First-principles data

According to r2SCAN+U+rVV10, niobium vanadium chloride (NbVCl6) (space group P-31m) has an ab-plane effective electron mass of 5.7 m_e and an effective electron mass in the c direction of 6.0 m_e.
At the r2SCAN with HSE06 band edges level, a Ti3AlC2/diamond (001) Schottky junction (remark: this method failed its lab check) shows an electron injection barrier of 4.08 eV and a hole injection barrier of 1.21 eV.
At the GW (G0W0@HSE06) level, Cu2Ga2SO3 (space group Cm) (fixed Cu2In2SO3 cell) shows a calculated lowest direct bandgap of 2.095 eV.
At the DFT-r2SCAN level, the Mg-Ga-Al compound Mg5GaAl2 (space group Cmcm) shows an EFG tensor eigenvalue V_zz for Ga of 4.84 ×10²¹ V/m², a quadrupole asymmetry parameter for gallium of 0.05, a magnitude of C_Q(Ga) of 20.0 MHz, a frequency of the uppermost Ga NQR line of 10.0 MHz, an EFG tensor eigenvalue V_zz for Al of 1.04 ×10²¹ V/m² and a quadrupole asymmetry parameter for aluminum of 0.27.
At the DFT-PBEsol level, a neutral O interstitial in Mg2YAg (space group Cmcm) (32-atom cell, from the pure elements) shows an E_f of -4.9 eV.
At the r2SCAN+rVV10 level, C6H6KLiO7 (space group P-1) shows an exfoliation energy E_exf with the layer frozen at its bulk geometry of 16.1 meV/Å^2, an interlayer spacing in the crystal of 10.41 Å and a closest interlayer contact distance of 2.30 Å.
According to PBE0, the Mg_Si–C_O center in α-quartz SiO2 (space group P3221) (remark: C_O–Mg_Si(-3) may not be converged; C_O–Mg_Si(-4) may not be converged) has a transition level (3-/4-) above E_v of 8.08 eV.
According to r2SCAN+rVV10, aluminum tin chloride (Al2SnCl8) (space group C2/c) has an electron m* (∥ b) of 1.7 m_e and an effective electron mass in the c direction of 1.9 m_e.